| Formula | Space group | Theory | Position of the reflectivity dip [nm] | R_min at the reflectivity dip [%] |
|---|---|---|---|---|
| orthorhombic Ir2MgSi | Cmcm, No. 63 | r2SCAN | 630 | 42 |
| TiRh4Zn2Si | P4/mmm | r2SCAN | 700 | 48 |
| hexagonal In2FeSc6 | P-62m, No. 189 | r2SCAN | 540 | 41 |
| MgZnAl | Pnma | r2SCAN | 720 | 68 |
| rhombohedral IrFrCl6 | R-3m, No. 166 | r2SCAN+rVV10 | 600 | 4 |
| orthorhombic AgTlKCl4 | Cmcm, No. 63 | r2SCAN+rVV10 | 540 | 3 |
| orthorhombic Zn14AgHf | Amm2, No. 38 | r2SCAN | 620 | 70 |
| CsCl-type AlRu | - | r2SCAN | 530 | 21 |
| Zr2RhCu | P21/m | r2SCAN | 470 | 47 |
| hexagonal Ta2SiC | P63/mmc, No. 194 | r2SCAN | 730 | 52 |
| monoclinic Y3Se2S2 | C2/m, No. 12 | r2SCAN+rVV10 | 660 | 9 |
| hexagonal In5RhY3 | P-62m, No. 189 | r2SCAN | 500 | 47 |
| trigonal Al2Pt3Ti | P-3m1, No. 164 | r2SCAN | 390 | 35 |
| orthorhombic LaGeBi | Cmcm, No. 63 | r2SCAN+rVV10 | 510 | 45 |
| tetragonal Al3Zn4AuSr2 | P-4m2, No. 115 | r2SCAN | 400 | 50 |
| LaMgAg4Al2 | R-3m | r2SCAN | 450 | 46 |